First-principles data

r2SCAN+D3(BJ) predicts that S4Se4Sn3Ta (space group Pm, monoclinic) has a formation enthalpy of -0.64 eV/atom.

HSE06 gives LiRuNiGa (space group F-43m) a formation enthalpy of -0.22 eV/atom.

r2SCAN+rVV10 predicts that CuO6SbTi2 (space group P31m, trigonal) has a formation enthalpy of -2.40 eV/atom.

r2SCAN+rVV10 predicts that Ag2Br4Pt (space group Cmce, orthorhombic) has a formation enthalpy of -0.35 eV/atom.